In3 La2 Pd4 (Cmce) by r2SCAN -> field gradient Vzz (La) -5.74 ×10²¹ V/m², field gradient's asymmetry (La) 0.81, quadrupole coupling size (La) 28.6 MHz, highest NQR line (La) 5.70 MHz
F4 Li1 O2 Re1 (P4̄2₁m) by r2SCAN+rVV10 -> field gradient Vzz (Li) -0.026 ×10²¹ V/m², field gradient's asymmetry (Li) 0.55, quadrupole coupling size (Li) 0.025 MHz, highest NQR line (Li) 0.013 MHz, field gradient Vzz (Re) 22.8 ×10²¹ V/m², field gradient's asymmetry (Re) 0.78
cesium hexafluoroplatinate(IV) (P3̄m1) by r2SCAN -> field gradient Vzz (Cs) 2.13 ×10²¹ V/m², field gradient's asymmetry (Cs) 0.00, quadrupole coupling size (Cs) 0.177 MHz, highest NQR line (Cs) 0.038 MHz, field gradient Vzz (F) 21.4 ×10²¹ V/m², field gradient's asymmetry (F) 0.04
Ga1 Ni2 Ti1 (P6₃/mmc) by r2SCAN -> field gradient Vzz (Ni) -3.17 ×10²¹ V/m², field gradient's asymmetry (Ni) 0.00, quadrupole coupling size (Ni) 12.4 MHz, highest NQR line (Ni) 6.20 MHz, field gradient Vzz (Ti) -4.11 ×10²¹ V/m², field gradient's asymmetry (Ti) 0.00
Ca3NiC4 (C2/m) by r2SCAN -> field gradient Vzz (Ni) -6.11 ×10²¹ V/m², field gradient's asymmetry (Ni) 0.19, quadrupole coupling size (Ni) 23.9 MHz, highest NQR line (Ni) 12.0 MHz
Hf1 O4 Sr2 (Pbam) by r2SCAN -> field gradient Vzz (Sr) -8.72 ×10²¹ V/m², field gradient's asymmetry (Sr) 0.15, quadrupole coupling size (Sr) 64.3 MHz, highest NQR line (Sr) 10.7 MHz, field gradient Vzz (Hf) 31.5 ×10²¹ V/m², field gradient's asymmetry (Hf) 0.94
Cs8Au4Br3Cl (R-3m) by r2SCAN+rVV10 -> field gradient Vzz (Br) -0.26 ×10²¹ V/m², field gradient's asymmetry (Br) 0.54, quadrupole coupling size (Br) 1.97 MHz, highest NQR line (Br) 1.03 MHz, field gradient Vzz (Cl) 0.054 ×10²¹ V/m², field gradient's asymmetry (Cl) 0.00
Np1 O6 Rb1 Sb1 (Imma) by r2SCAN+U -> field gradient Vzz (Rb) -1.19 ×10²¹ V/m², field gradient's asymmetry (Rb) 0.37, quadrupole coupling size (Rb) 3.83 MHz, highest NQR line (Rb) 1.96 MHz, field gradient Vzz (Sb) -5.76 ×10²¹ V/m², field gradient's asymmetry (Sb) 0.05
Ca1 Ni3 Si2 (C2/m) by r2SCAN -> field gradient Vzz (Ca) -1.28 ×10²¹ V/m², field gradient's asymmetry (Ca) 0.55, quadrupole coupling size (Ca) 1.26 MHz, highest NQR line (Ca) 0.261 MHz
K5 Pb2 S5 (C2/m) by r2SCAN+rVV10 -> field gradient Vzz (Pb) -31.0 ×10²¹ V/m², field gradient's asymmetry (Pb) 0.29
Ti3 Zn4 (P6₃/m) by r2SCAN -> field gradient Vzz (Ti) -1.39 ×10²¹ V/m², field gradient's asymmetry (Ti) 0.00, quadrupole coupling size (Ti) 8.30 MHz, highest NQR line (Ti) 1.78 MHz
Ca3 Fe1 N3 (Cmcm) by r2SCAN -> field gradient Vzz (Fe) -10.5 ×10²¹ V/m², field gradient's asymmetry (Fe) 0.28